Computed values

r2SCAN gives Fe1 Pt3 Zn1 in C2/c a total spin moment per formula unit of 3.94 μB. r2SCAN+rVV10 predicts that Ag4 Cu1 I5 in C2/m has a net moment per formula unit of 0.00 μB. r2SCAN+U predicts that O8 Rb2 V2 Zr1 in P-3 has a magnetic moment of 0.00 μB per formula unit. PBEsol predicts that Al3 Ga5 Ge1 O14 in P1 has a magnetic moment of 0.00 μB/formula unit. r2SCAN+rVV10 predicts that Ir1 La6 Se5 in C2/m has a total spin moment of 0.93 μB/formula unit. r2SCAN gives Ag1 Sn1 Te2 in I41/amd a magnetic moment per formula unit of 0.00 μB. HSE06 gives silver diphosphide (AgP2) in P21/c a total magnetic moment of 0.00 μB per formula unit. r2SCAN gives Cu1 O8 Sm1 W2 in P-1 (remark: 4f moments left out) a net magnetic moment of 0.00 μB per formula unit. r2SCAN+U predicts that WO2 in Fm-3m has a net magnetic moment of 2.00 μB/formula unit. r2SCAN gives F6 Na1 Rb2 Tc1 in I4/mmm a total magnetic moment of 0.00 μB per formula unit. r2SCAN predicts that Hg1 Zn1 in P4/mmm has a net magnetic moment of 0.00 μB/formula unit. r2SCAN predicts that C1 S2 U3 in P-3m1 (remark: the magnetic order is undecided) has a magnetic moment of 0.00 μB/formula unit. r2SCAN+rVV10 gives Cs1 Cu1 Hf1 Te3 in P21/m a net magnetic moment of 0.00 μB/formula unit. PBE gives Ir1 La1 Si1 in I41md a magnetic moment of 0.00 μB per formula unit. r2SCAN gives Al4Si2C5 in R-3m a net magnetic moment of 0.00 μB/formula unit. r2SCAN predicts that Lu2 Ru1 S1 in R-3m has a magnetic moment of 0.00 μB per formula unit. r2SCAN predicts that Cs1 Dy1 S2 in P63/mmc (remark: 4f moments left out) has a magnetic moment per formula unit of 0.00 μB. r2SCAN+rVV10 gives KYCdTe3 in P63mc a net moment of 0.00 μB/formula unit. r2SCAN+rVV10 predicts that ZnInF3 in Pm-3m has a total spin moment of 0.00 μB/formula unit. r2SCAN+U gives Sc3MoO6 in Ia-3 a total magnetic moment of 0.00 μB per formula unit. r2SCAN predicts that NaBa3VO6 in R-3c has a magnetic moment of 0.00 μB per formula unit. PBEsol predicts that Co1 Mn2 Ni4 in Imm2 (remark: doubtful; another spin order may be lower) has a magnetic moment of 3.04 μB/formula unit. HSE06 gives FePd7 in I4/mmm a magnetic moment per formula unit of 6.11 μB. r2SCAN predicts that LaGaOS2 in Pbcm has a total spin moment per formula unit of 0.00 μB. PBEsol gives Cs4C29 in P2/m a net moment per formula unit of 0.00 μB. r2SCAN gives manganese telluride (MnTe) in Fm-3m (remark: not the ground state) a net moment per formula unit of 4.99 μB. r2SCAN predicts that Al3 Mg1 N5 Zr1 in R3m has a total magnetic moment of 0.00 μB per formula unit. BEEF-vdW gives orthorhombic ytterbium ferrite (remark: 4f moments left out; other calculations of this phase find no net moment) a net magnetic moment of 2.62 μB/formula unit. PBEsol+U+SOC predicts that vanadium dioxide (VO2) in Fm-3m (remark: another spin order may be lower) has a net moment m per formula unit of 1.00 Bohr magnetons. r2SCAN gives Ca1 F4 O1 Ti1 in Pc a total magnetic moment of 0.00 μB per formula unit. v2-sregTM gives Ga4 Mn1 in Im-3m (remark: not the ground state) a total spin moment of 0.79 μB per formula unit. rev-vdW-DF2+SOC gives Fe3PtNi2 in Pmma (remark: another spin order may be lower) a total magnetic moment of 9.50 μB/formula unit.